Calculations on Sr2Ir2O7 in Imma with DFT-r2SCAN yield a total magnetic moment per formula unit of 1.06 μB. With r²SCAN+rVV10, we obtain for Zr3TiO8 in I-42m a total magnetic moment per formula unit of 0.00 μB. With DFT-r2SCAN, we obtain for ScMgAl in P-62m a total magnetic moment per formula unit of 0.00 μB. Calculations on Y2CoMoO6 in R-3 with DFT-PBEsol (remark: not the ground state) yield a total magnetic moment per formula unit of 3.00 μB. Calculations on Au2MnSiSe4 in I-42m with DFT-r2SCAN (remark: another spin order may be lower) yield a total magnetic moment per formula unit of 5.00 μB. Calculations on Ca3Fe2Ge4O14 in P321 with DFT-r2SCAN yield a total magnetic moment per formula unit of 0.00 μB. Calculations on MnSnI4 in C2/m with r²SCAN+rVV10 yield a total magnetic moment per formula unit of 0.00 μB. With DFT-r2SCAN, we obtain for SrCu2ThS4 in C2/m a total magnetic moment per formula unit of 0.00 μB. With r²SCAN+rVV10, we obtain for MgAl2GeAs4 in I-4 a total magnetic moment per formula unit of 0.00 μB. With DFT-HSE06, we obtain for Hf3TiSi4O16 in P-4m2 a total magnetic moment per formula unit of 0.00 μB. Calculations on NiC2N2Se2 in C2/m with r²SCANh (remark: another spin order may be lower) yield a total magnetic moment per formula unit of 2.00 μB. With DFT-r2SCAN, we obtain for Zr5Sb3P in P63/mcm a total magnetic moment per formula unit of 0.00 μB. With DFT-r2SCAN, we obtain for NaMgBO3 in C2/c a total magnetic moment per formula unit of 0.00 μB. Calculations on MnVSb2Br2 in Pm with DFT (LDA) (remark: doubtful: the cell isn't fully relaxed; another spin order may be lower) yield a total magnetic moment per formula unit of 3.97 μB. Calculations on Y3MgNi in P21/m with DFT-r2SCAN yield a total magnetic moment per formula unit of 0.00 μB. Calculations on PdAgGa2 in F-43m with DFT-r2SCAN yield a total magnetic moment per formula unit of 0.00 μB. Calculations on KNaMnO2 in Cccm with PBE+U yield a total magnetic moment per formula unit of 0.00 μB. With DFT-r2SCAN, we obtain for BaRhF6 in R-3 a total magnetic moment per formula unit of 1.00 μB. With DFT-r2SCAN, we obtain for ZnICl in Cmc21 a total magnetic moment per formula unit of 0.00 μB. Calculations on Sc6NiTe2 in P-62m with DFT-r2SCAN (remark: the magnetic order is undecided) yield a total magnetic moment per formula unit of 0.68 μB. With DFT (LDA), we obtain for CrPdPt2 in P4/mmm (remark: other calculations of this phase find no net moment) a total magnetic moment per formula unit of 2.50 μB. Calculations on Cr2Te2BrI in Pmm2 with r²SCAN+D3(BJ) yield a total magnetic moment per formula unit of 6.08 μB. With DFT-r2SCAN, we obtain for kieserite (MgSO4·H2O) a total magnetic moment per formula unit of 0.00 μB. Calculations on Lu6IrBr10 in P-1 with r²SCAN+rVV10 yield a total magnetic moment per formula unit of 1.00 μB. With DFT-HSE06, we obtain for antiperovskite Mg3AsN in Pm-3m a total magnetic moment per formula unit of 0.00 μB. Calculations on SrAl5Si in P4/mmm with DFT-r2SCAN yield a total magnetic moment per formula unit of 0.00 μB. With DFT-r2SCAN, we obtain for Sc6Ni15Si7 in R-3m a total magnetic moment per formula unit of 0.00 μB. With DFT-r2SCAN, we obtain for WRu3B8 in Pmm2 a total magnetic moment per formula unit of 0.00 μB. With DFT-r2SCAN, we obtain for CaFe2AsP in P4/mmm a total magnetic moment per formula unit of 0.00 μB. With r²SCAN+U, we obtain for LiMnCrO4 in Imma a total magnetic moment per formula unit of 0.00 μB. With DFT-r2SCAN, we obtain for LaMnFeCrN4 in P32 a total magnetic moment per formula unit of 2.0 μB. With DFT-r2SCAN, we obtain for BaMgSbBr in P4/nmm a total magnetic moment per formula unit of 0.00 μB.